| Compound | Space group | Functional | Result |
|---|---|---|---|
| CoWCl5 | R3m | r2SCAN+U | mass density 3.35 g/cm^3; formation energy ΔE_cp relative to the most competing phases 71 meV/atom |
| CsRbAu2I6 | I-4m2 | r2SCAN+rVV10 | mass density 5.69 g/cm^3; formation energy ΔE_cp relative to the most competing phases 6 meV/atom; crystal binding energy relative to isolated atoms 2.58 eV per atom |
| GdTiGe | I4/mmm | DFT-PBE | mass density 7.12 g/cm^3; formation energy ΔE_cp relative to the most competing phases 8 meV/atom; crystal binding energy relative to isolated atoms 4.92 eV per atom; density of states at the Fermi energy 0.60 per eV per atom |
| RhSn | P6_3/mmc | DFT-r2SCAN | mass density 9.66 g/cm^3; formation energy ΔE_cp relative to the most competing phases 10 meV/atom; crystal binding energy relative to isolated atoms 4.83 eV per atom; density of states at the Fermi energy 0.36 per eV per atom |